Calculated properties

We ran r²SCAN+U on Ra3Ta2VO9 (space group P-3m1) and found that its energy separation to the next valence band of the same spin is 0.08 eV. We ran r²SCAN+U on SrMgNi(PO4)2 (space group P-1) and found that its energy separation to the next valence band of the same spin is 0.05 eV.